Computed values

Ba2IrNiO6 [Fm-3m, cubic]
functional: SevenNet-0 (machine-learned potential)
lowest optical phonon at the zone centre (negative if imaginary): 87.27 cm⁻¹